DFT results

According to DFT-HSE06, W substituting for Hf in amorphous HfSiO₄ (mean over sites) (remark: this method missed its lab check; a learned potential made the glass) has a vertical level above valence band (charge +2 to +1) of 3.97 eV, a vertical level below conduction band (charge +2 to +1) of 1.97 eV, a vertical level above valence band (charge +1 to +2) of 1.28 eV, a vertical level below conduction band (charge +1 to +2) of 4.66 eV, a vertical level above valence band (charge +1 to 0) of 4.91 eV and a vertical level below conduction band (charge +1 to 0) of 1.03 eV.